Task: estimate the PBEsol+DMFT result for γ′-Ni₄N.
Answer: long-time d-shell moment in the paramagnet (maximum over sites) 0.792 μ_B and largest instantaneous d-shell magnetic moment 1.070 μ_B